Simulation summary

## tetragonal AgCuHgS₄Sn (I4̄, #82), free holes
HSE06+SOC results
Seebeck coefficient at 600 K (doping 1e+18 per cm³): 677 μV/K
Seebeck coefficient at 600 K (doping 1e+19 per cm³): 483 μV/K
Seebeck coefficient at 600 K (doping 1e+20 per cm³): 288 μV/K
Seebeck coefficient at 600 K (doping 1e+21 per cm³): 116 μV/K

## rhombohedral AuIrSe₂ (R3̄m, #166), negative charge carriers (e⁻)
HSE06+SOC results
Seebeck coefficient at 600 K (doping 1e+18 per cm³): -610 μV/K
Seebeck coefficient at 600 K (doping 1e+19 per cm³): -412 μV/K
Seebeck coefficient at 600 K (doping 1e+20 per cm³): -222 μV/K
Seebeck coefficient at 600 K (doping 1e+21 per cm³): -81 μV/K

## monoclinic P₂S₆SbTl (P2₁, #4), free holes
r2SCAN+SOC results
Seebeck coefficient at 600 K (doping 1e+18 per cm³): 725 μV/K
Seebeck coefficient at 600 K (doping 1e+19 per cm³): 526 μV/K
Seebeck coefficient at 600 K (doping 1e+20 per cm³): 328 μV/K
Seebeck coefficient at 600 K (doping 1e+21 per cm³): 130 μV/K

## SrAu2F8 (I422), electrons
HSE06+SOC results
Seebeck coefficient at 600 K (doping 1e+18 per cm³): -776 μV/K
Seebeck coefficient at 600 K (doping 1e+19 per cm³): -578 μV/K
Seebeck coefficient at 600 K (doping 1e+20 per cm³): -380 μV/K
Seebeck coefficient at 600 K (doping 1e+21 per cm³): -185 μV/K

## AlB2-type B₂Zr (P6/mmm, #191), free holes
HSE06+SOC results
Seebeck coefficient at 600 K (doping 1e+18 per cm³): -20 μV/K
Seebeck coefficient at 600 K (doping 1e+19 per cm³): -20 μV/K
Seebeck coefficient at 600 K (doping 1e+20 per cm³): -21 μV/K
Seebeck coefficient at 600 K (doping 1e+21 per cm³): -24 μV/K

## alpha-BeO₄S, negative charge carriers (e⁻)
HSE06+SOC results
Seebeck coefficient at 600 K (doping 1e+18 per cm³): -514 μV/K
Seebeck coefficient at 600 K (doping 1e+19 per cm³): -318 μV/K
Seebeck coefficient at 600 K (doping 1e+20 per cm³): -139 μV/K

## trigonal ordered Ge₀.₇₅Si₀.₂₅O₂ (P3₂21, #154), negative charge carriers (e⁻)
r2SCAN+SOC results
Seebeck coefficient at 600 K (doping 1e+18 per cm³): -485 μV/K
Seebeck coefficient at 600 K (doping 1e+19 per cm³): -290 μV/K
Seebeck coefficient at 600 K (doping 1e+20 per cm³): -119 μV/K

## brannerite-type ZnV2O6 (C2/m), electrons
r2SCAN+SOC results
Seebeck coefficient at 600 K (doping 1e+18 per cm³): -860 μV/K
Seebeck coefficient at 600 K (doping 1e+19 per cm³): -661 μV/K
Seebeck coefficient at 600 K (doping 1e+20 per cm³): -463 μV/K
Seebeck coefficient at 600 K (doping 1e+21 per cm³): -267 μV/K

## tetragonal GeHf₂O₈Zr (I4̄2m, #121), negative charge carriers (e⁻)
HSE06+SOC results
Seebeck coefficient at 600 K (doping 1e+18 per cm³): -793 μV/K
Seebeck coefficient at 600 K (doping 1e+19 per cm³): -595 μV/K
Seebeck coefficient at 600 K (doping 1e+20 per cm³): -397 μV/K
Seebeck coefficient at 600 K (doping 1e+21 per cm³): -202 μV/K

## KTiPSe5 (C2/m), holes
r2SCAN+SOC results
remark: The undoped crystal's own electrons and holes change the coefficient by 10 μV/K or more up to 10¹⁹ per cm³ at 900 K, and the second set's often at heavier doping and lower temperature too. Those values hang on the gap, and on giving electrons and holes the same relaxation time. r2SCAN usually makes a gap too narrow. HSE06 gives these bands a gap of 1.63 eV
Seebeck coefficient at 600 K (doping 1e+18 per cm³): 708 μV/K
Seebeck coefficient at 600 K (doping 1e+19 per cm³): 510 μV/K
Seebeck coefficient at 600 K (doping 1e+20 per cm³): 314 μV/K
Seebeck coefficient at 600 K (doping 1e+21 per cm³): 130 μV/K

## orthorhombic Hg₃S₂Se (Cmc2₁, #36), free holes
r2SCAN+SOC results
remark: The undoped crystal's own electrons and holes change the coefficient by 10 μV/K or more up to 10¹⁹ per cm³ at 300 K, up to 10²⁰ at 600 K and up to 10²⁰ at 900 K, and the second set's often at heavier doping and lower temperature too. Those values, of which some even have their sign reversed, hang on the gap, and on giving electrons and holes the same relaxation time. r2SCAN can close a real gap. HSE06 gives these bands a gap of 0.23 eV
Seebeck coefficient at 600 K (doping 1e+18 per cm³): -56 μV/K
Seebeck coefficient at 600 K (doping 1e+19 per cm³): -9 μV/K
Seebeck coefficient at 600 K (doping 1e+20 per cm³): 193 μV/K
Seebeck coefficient at 600 K (doping 1e+21 per cm³): 98 μV/K

## Sr3BiN (Pm-3m), holes
r2SCAN+SOC results
remark: The undoped crystal's own electrons and holes change the coefficient by 10 μV/K or more up to 10¹⁸ per cm³ at 600 K and up to 10¹⁹ at 900 K, and the second set's often at heavier doping and lower temperature too. Those values hang on the gap, and on giving electrons and holes the same relaxation time. r2SCAN usually makes a gap too narrow. HSE06 gives these bands a gap of 0.58 eV
Seebeck coefficient at 600 K (doping 1e+18 per cm³): 282 μV/K
Seebeck coefficient at 600 K (doping 1e+19 per cm³): 240 μV/K
Seebeck coefficient at 600 K (doping 1e+20 per cm³): 100 μV/K